Na$_{2}$BaSi$_{4}$ in Ima2, orthorhombic was studied in r²SCAN, where its dE_g/dP equals -68.5 meV/GPa, its calculated slope of E$_{g}$ versus the natural logarithm of volume equals 1.96 eV, its calculated rate of change of the minimum vertical gap with the natural logarithm of volume equals 1.66 eV and its bulk modulus B equals 28.6 GPa. Within r²SCAN, Sc4OsCl4 in C2/c is found to have a dE_g/dP of -12.9 meV/GPa, a calculated slope of E$_{g}$ versus the natural logarithm of volume of 0.68 eV, a calculated rate of change of the minimum vertical gap with the natural logarithm of volume of 0.83 eV and a bulk modulus B of 52.9 GPa. Within r2SCAN+rVV10, Zn$_{4}$MnSe$_{5}$ in I-4, tetragonal is found to have a dE_g/dP of 58.3 meV/GPa, a calculated slope of E$_{g}$ versus the natural logarithm of volume of -3.80 eV, a calculated rate of change of the minimum vertical gap with the natural logarithm of volume of -3.80 eV, a logarithmic volume derivative of the magnetic moment of 0.07 and a bulk modulus B of 65.2 GPa. Within r²SCAN, perovskite SrHfS$_{3}$ is found to have a dE_g/dP of -68.3 meV/GPa, a calculated slope of E$_{g}$ versus the natural logarithm of volume of 3.92 eV, a calculated rate of change of the minimum vertical gap with the natural logarithm of volume of 3.92 eV and a bulk modulus B of 57.5 GPa. Within r²SCAN, MgTi$_{2}$O$_{5}$ in Cmc2$_{1}$, orthorhombic is found to have a dE_g/dP of 6.0 meV/GPa, a calculated slope of E$_{g}$ versus the natural logarithm of volume of -1.05 eV, a calculated rate of change of the minimum vertical gap with the natural logarithm of volume of -0.60 eV and a bulk modulus B of 174 GPa. As measured, MgTi2O5 (karrooite, pseudobrookite type, Cmcm) has a bulk modulus of 165 GPa (ordered cations, isothermal, K' fixed at 4, high-pressure X-ray diffraction). Within r²SCAN, La3WO6Cl3 in P63/m is found to have a dE_g/dP of -2.0 meV/GPa, a calculated slope of E$_{g}$ versus the natural logarithm of volume of 0.20 eV, a calculated rate of change of the minimum vertical gap with the natural logarithm of volume of 0.24 eV and a bulk modulus B of 98.1 GPa. Within r2SCAN+rVV10, Ba3Se2S in Immm is found to have a dE_g/dP of -36.9 meV/GPa, a calculated slope of E$_{g}$ versus the natural logarithm of volume of 1.56 eV, a calculated rate of change of the minimum vertical gap with the natural logarithm of volume of 2.14 eV and a bulk modulus B of 42.4 GPa. Within r²SCAN, CaHfN2 in R-3m is found to have a dE_g/dP of -10.5 meV/GPa, a calculated slope of E$_{g}$ versus the natural logarithm of volume of 1.91 eV, a calculated rate of change of the minimum vertical gap with the natural logarithm of volume of 2.11 eV and a bulk modulus B of 181 GPa. Ga$_{2}$TiO$_{5}$ in C2/c, monoclinic was studied in r²SCAN, where its dE_g/dP equals 6.1 meV/GPa, its calculated slope of E$_{g}$ versus the natural logarithm of volume equals -1.33 eV, its calculated rate of change of the minimum vertical gap with the natural logarithm of volume equals -1.33 eV and its bulk modulus B equals 217 GPa. Within r²SCAN, Ag$_{2}$Cr$_{3}$TaS$_{8}$ in R-3m, rhombohedral is found to have a dE_g/dP of -15.4 meV/GPa, a calculated slope of E$_{g}$ versus the natural logarithm of volume of 1.33 eV, a calculated rate of change of the minimum vertical gap with the natural logarithm of volume of 1.33 eV, a logarithmic volume derivative of the magnetic moment of 0.44 and a bulk modulus B of 86.1 GPa. SrCuAs in P6$_{3}$/mmc, hexagonal was studied in r²SCAN, where its dE_g/dP equals -3.8 meV/GPa, its calculated slope of E$_{g}$ versus the natural logarithm of volume equals 0.23 eV, its calculated rate of change of the minimum vertical gap with the natural logarithm of volume equals -4.47 eV and its bulk modulus B equals 62.3 GPa. Within r²SCAN, ReGaSi in P4/nmm is found to have a dE_g/dP of -3.8 meV/GPa, a calculated slope of E$_{g}$ versus the natural logarithm of volume of 0.83 eV, a calculated rate of change of the minimum vertical gap with the natural logarithm of volume of 1.21 eV and a bulk modulus B of 221 GPa.